crystal  symmetry  functional  result
Pb₂AsTaS₆  C2/m, no. 12  DFT (PBE)  volume of the conventional unit cell (Z = 2) 461.8 Å³
HAlO2  R3m  HSE06 hybrid DFT  volume of the conventional unit cell (hexagonal axes) 94.22 Å³; number of formula units Z 3